Mg2HgTe3 (Cc) was studied in PBEsol+D3, where its volume of the conventional unit cell (24 atoms) equals 782.1 Å³. Within DFT-r2SCAN, Nb3VO8 (Cm) is found to have a volume of the conventional unit cell (24 atoms) of 320.9 Å³ and a volume per atom of 13.37 Å³. Ir2AgAuSn8 (I4/mmm) was studied in DFT-HSE06, where its volume of the conventional unit cell (Z = 2) equals 555.2 Å³. Within DFT-r2SCAN, CaPdGa (Pnma) is found to have a volume of the conventional unit cell (12 atoms) of 241.0 Å³. Sr2AuO2Cl (R-3m) was studied in r2SCAN+D3(BJ), where its volume of the conventional unit cell (hexagonal axes) equals 393.1 Å³, its number of atoms in the cell equals 18 and its volume per atom equals 21.84 Å³. beryllium metaphosphate (I-42d) was studied in DFT-r2SCAN, where its volume of the conventional unit cell (Z = 4) equals 438.1 Å³ and its volume per atom equals 12.17 Å³. Within PET-OMat-S (machine-learned potential), CdPbSn2Be2Se6 (Pm) is found to have a volume of the conventional unit cell of 327.6 Å³ and a number of atoms in the cell of 12. Within DFT-r2SCAN, PtLi8 (I4/mmm) is found to have a volume of the conventional unit cell of 304.4 Å³ and a number of formula units Z of 2. CsNa2Bi (R-3m) was studied in MS-PBEl, where its volume of the conventional unit cell (hexagonal axes, Z = 3) equals 525.7 Å³. Within MACE-MPA-0+D3(BJ) (machine-learned potential), InGaN2 (Pmc21) is found to have a volume of the conventional unit cell of 107.2 Å³, a number of formula units Z of 2 and a volume per atom of 13.40 Å³. Within DFT-r2SCAN, Al3P2As (C222) is found to have a volume of the conventional unit cell of 509.7 Å³ and a number of formula units Z of 4. β-MgPd3 (Pm-3m) was studied in DFT-PBE, where its volume of the conventional unit cell equals 63.51 Å³ and its number of atoms in the cell equals 4. Within HSE06+D3, gadolinium hexaboride (Pm-3m) is found to have a volume of the conventional unit cell of 66.71 Å³, a number of formula units Z of 1 and a volume per atom of 9.530 Å³. Within DFT (LDA), ZrTiSi2O8 (Immm) is found to have a volume of the conventional unit cell of 227.8 Å³, a number of formula units Z of 2 and a volume per atom of 9.493 Å³. Ag3ReF7 (Cm) was studied in SevenNet-0 (machine-learned potential), where its volume of the conventional unit cell equals 360.5 Å³ and its number of atoms in the cell equals 22. Within DFT-HSE06, LuAu2GaS4 (I-4) is found to have a volume of the conventional unit cell of 372.2 Å³, a number of formula units Z of 2 and a volume per atom of 23.26 Å³. Within DFT-r2SCAN, LaMg2GaO5 (Cmcm) is found to have a volume of the conventional unit cell (Z = 4) of 415.8 Å³ and a volume per atom of 11.55 Å³. Within optB88-vdW, Li2LaRhO4 (P2/m) is found to have a volume of the conventional unit cell (Z = 1) of 95.22 Å³ and a volume per atom of 11.90 Å³. ScTi3Co8 (R3m) was studied in MACE-MPA-0 (machine-learned potential), where its volume of the conventional unit cell (hexagonal axes, 36 atoms) equals 462.3 Å³. ScTi3 (P63/mmc) was studied in r2SCAN+SOC, where its volume of the conventional unit cell equals 150.7 Å³, its number of atoms in the cell equals 8 and its volume per atom equals 18.84 Å³. Within DFT-PBEsol, ordered Sn0.5Ge0.5S0.5Se0.5 (Pmmn) is found to have a volume of the conventional unit cell (8 atoms) of 179.6 Å³. PbTiSe3 (P4mm) was studied in DFT-r2SCAN, where its volume of the conventional unit cell equals 142.6 Å³ and its number of formula units Z equals 1. Within PET-OMat-S (machine-learned potential), Pd2AgAuZn (Cmcm) is found to have a volume of the conventional unit cell (Z = 4) of 319.3 Å³. Within MACE-MPA-0 (machine-learned potential), Ca2IrRhO6 (C2/m) is found to have a volume of the conventional unit cell (Z = 2) of 231.6 Å³ and a volume per atom of 11.58 Å³.